Simulation summary

At the r2SCAN+U level, BaNi2(AsO4)2 (01-15) (R-3, No. 148) (top layer O, then O, from the bulk band edges) shows a surface ionization potential of 7.68 eV.

According to HSE06, a (100)-oriented surface of Ni3Mo2O8(SeO3) (P-1, No. 2) (top layer O, then Ni, O, O and MoO, from the bulk band edges) has a surface ionization potential of 7.31 eV.

According to r2SCAN+rVV10, Te3S (10-10) (P3121, No. 152) has a surface ionization potential of 5.11 eV.

At the HSE06 level, Tl4Nb2S11 (001) (P-1, No. 2) (top layer Tl, then S, from the bulk band edges) shows a surface ionization potential of 5.39 eV.

According to r2SCAN, the (010) surface of Cs2LiSb (Cmcm) (21.8 Å film) has a surface ionization potential of 2.45 eV.

According to r2SCAN+rVV10, Cd3BeTe4 (110) (I-42m, No. 121) (top layer CdBeTe2, then Te, from the bulk band edges) has a surface ionization potential of 5.55 eV.

According to HSE06, the (111) surface of Ba4InIrO8 (Cmmm) (ending in O over 2 Ba, from the bulk band edges) has a surface ionization potential of 3.46 eV.

At the HSE06 level, CsUO2(SeO3)Cl (010) (P21/c, No. 14) (top layer Cl, then O, O, USe, 2 O and O, from the bulk band edges) shows a surface ionization potential of 9.61 eV.

At the HSE06 level, tetragonal LiErO2 (103) (top layer Er, then O, from the bulk band edges) (remark: 4f levels left out) shows a surface ionization potential of 4.89 eV.

According to r2SCAN+rVV10, Ca6ZrSe8 (210) (Fm-3m, No. 225) (top layer Se, then Ca2ZrSe2, from the bulk band edges) has a surface ionization potential of 5.53 eV.

At the r2SCAN+rVV10 level, InAsSe (001) (Pnma, No. 62) shows a surface ionization potential of 5.43 eV.

According to HSE06, Ag2Al2TeSe3 (110) (C2, No. 5) (top layer Ag, then Se, from the bulk band edges) has a surface ionization potential of 5.91 eV.

At the r2SCAN level, strontium gallate (100) (P21/c, No. 14) (top layer O, then O and Ga, from the bulk band edges) shows a surface ionization potential of 6.67 eV.

According to HSE06, Ba2Cu2CoO2S2 (001) (I4/mmm, No. 139) (top layer half a layer of Cu, then S, from the bulk band edges) has a surface ionization potential of 5.55 eV.

According to HSE06, a (01-11)-oriented surface of cesium hexachlorocerate(IV) (P-3m1, No. 164) (top layer 2 Cl, then Cl, from the bulk band edges) has a surface ionization potential of 8.38 eV.

At the HSE06 level, Ca3MnFe2O8 (100) (P21, No. 4) (top layer 2 O, then O, from the bulk band edges) shows a surface ionization potential of 6.91 eV.